HSE06 hybrid DFT run on Ca1 Cd2 Te4 Zn1 in R3m, no. 160 finished: volume of the unit cell (hexagonal axes, 24 atoms) = 858.7 Å³, volume per atom = 35.78 Å³
r2SCAN meta-GGA run on CdSn3Nb2O9 in Cm finished: volume of the unit cell = 464.7 Å³, number of formula units Z = 2
r2SCAN+rVV10 run on C14H9ClN2O2S in P-1, no. 2 finished: volume of the unit cell = 605.5 Å³, number of formula units Z = 2
r2SCAN meta-GGA run on B2 C2 Er1 in P4/mbm, no. 127 finished: volume of the unit cell (Z = 2) = 99.00 Å³, volume per atom = 9.900 Å³
DFT (PBE) run on hcp Lu finished: volume of the unit cell (2 atoms) = 58.32 Å³
MACE-MPA-0 (machine-learned potential) run on Fe1 Nb2 Pd1 in P4/mmm, no. 123 finished: volume of the unit cell = 62.60 Å³, number of atoms in the cell = 4
PET-OMat-S (machine-learned potential) run on Hf1 N3 Ti2 in I4/mmm, no. 139 finished: volume of the unit cell (12 atoms) = 125.3 Å³
r2SCAN+D4 run on Cl1 Lu1 O1 in P4/nmm, no. 129 finished: volume of the unit cell (Z = 2) = 95.58 Å³
r2SCAN+rVV10 run on Rb7SrCe3GdS12 in P2 finished: volume of the unit cell = 704.6 Å³, number of formula units Z = 1
r2SCAN meta-GGA run on MnP-type NiSi in Pnma, no. 62 finished: volume of the unit cell (8 atoms) = 95.17 Å³
HSE06 hybrid DFT run on K2Li2SnSe4 in C2/m finished: volume of the unit cell (18 atoms) = 448.2 Å³
DFT (PBE) run on beta-LiPb in Pm-3m, no. 221 finished: volume of the unit cell (Z = 1) = 45.19 Å³, volume per atom = 22.60 Å³
DFT (PBEsol) run on As1 Lu1 Pt5 in P4/mmm, no. 123 finished: volume of the unit cell (7 atoms) = 115.0 Å³, volume per atom = 16.43 Å³
r2SCAN+rVV10 run on D022 VAl3 finished: volume of the unit cell (8 atoms) = 114.8 Å³
r2SCAN meta-GGA run on Hf1 Zr2 in P6/mmm, no. 191 finished: volume of the unit cell = 67.80 Å³, number of atoms in the cell = 3
r2SCAN meta-GGA run on Hf3 Mn2 Zn1 in P4/mmm, no. 123 finished: volume of the unit cell (6 atoms) = 105.8 Å³